Task: estimate the r2SCAN result for BaMn2Ga9 (P6/mmm).
Answer: reflectance at 450 nm 57 %, reflectance at 550 nm 57 %, reflectance at 633 nm 58 % and reflectance at 650 nm 58 %